formula & space group & functional & result \\
\hline
As2 Fe1 & I4/mcm & HSE06 hybrid DFT & volume of the unit cell 165.1 Å³; number of atoms in the cell 12; volume per atom 13.76 Å³ \\
Hg5 Mg1 Te6 & P3m1 & PBEsol+D3(BJ) & volume of the unit cell 390.5 Å³; number of formula units Z 1; volume per atom 32.54 Å³ \\
Au2 Ge1 Hg1 S4 & I$\bar{4}$2m & PET-OMAD-S+D3(BJ) (machine-learned potential) & unit cell volume 344.9 Å³; number of atoms in the cell 16; volume per atom 21.56 Å³ \\
K1 O8 Rb1 Tc2 & I$\bar{4}$ & SevenNet-l3i5 (machine-learned potential) & cell volume 463.3 Å³; number of formula units Z 2 \\
Al1 La2 Lu1 O6 & I4/m & MACE-MPA-0+D3(BJ) (machine-learned potential) & volume of the unit cell 250.0 Å³; number of atoms in the cell 20 \\
La2 Si3 & P$\bar{1}$ & r2SCAN meta-GGA & volume of the conventional unit cell (20 atoms) 483.2 Å³ \\
B2 Ga1 In1 N4 & P$\bar{4}$2m & PET-OMAD-S+D3(BJ) (machine-learned potential) & volume of the unit cell (8 atoms) 72.25 Å³ \\
NaY2I2Cl & I4/mmm & r2SCAN+rVV10 & conventional cell volume (Z = 2) 369.5 Å³ \\
zinc blende ZnS & F$\bar{4}$3m & BLYP & unit cell volume (Z = 4) 169.9 Å³ \\
Br3 Ga1 In3 & Pm$\bar{3}$m & DFT (PBE) & cell volume V 219.7 Å³; number of formula units Z 1 \\
As2 Hf1 O8 Sr1 & P$\bar{3}$m1 & DFT (PBEsol) & unit cell volume (12 atoms) 180.8 Å³; volume per atom 15.06 Å³ \\
W2SeSI2 & Imm2 & optB86b-vdW & conventional cell volume 564.7 Å³; number of formula units Z 4 \\
In & Im$\bar{3}$m & DFT (PBEsol) & cell volume 51.32 Å³; number of atoms in the cell 2; volume per atom 25.66 Å³ \\
S1 Se5 Te2 W4 & P1 & HSE06+D3(BJ) & unit cell volume 237.7 Å³; number of formula units Z 1; volume per atom 19.81 Å³ \\
C3 Hf4 S1 & Cmmm & r2SCAN meta-GGA & cell volume V 217.3 Å³; number of formula units Z 2 \\
Pb1 Si2 & P3m1 & DFT (PBEsol) & unit-cell volume (6 atoms) 156.0 Å³ \\
Br1 Cl1 Zr1 & R3m & r2SCAN+D3(BJ) & conventional cell volume (hexagonal axes, 9 atoms) 207.9 Å³; volume per atom 23.10 Å³ \\
RhCuBe2 & Fm-3m & r2SCAN meta-GGA & conventional cell volume 160.3 Å³; number of atoms in the cell 16 \\
Hf3 Pd4 Zr4 & P4/nmm & DFT (PBEsol) & unit-cell volume 416.0 Å³; number of formula units Z 2 \\
C1 Ge3 Ta4 & P$\bar{4}$3m & PET-MAD-S 1.6 (machine-learned potential) & unit cell volume 169.8 Å³; number of formula units Z 1 \\
Al12 W1 & Im$\bar{3}$ & revTPSS & unit cell volume 426.8 Å³; number of formula units Z 2 \\
Si-III & - & HSEsol & volume of the conventional unit cell 286.0 Å³; number of atoms in the cell 16 \\
Ge1 Pt8 Si3 & Pm & DFT (PBE) & unit-cell volume 182.9 Å³; number of atoms in the cell 12; volume per atom 15.24 Å³ \\
Na2 O2 Pd1 & Immm & r2SCAN meta-GGA & volume of the conventional unit cell 134.5 Å³; number of formula units Z 2 \\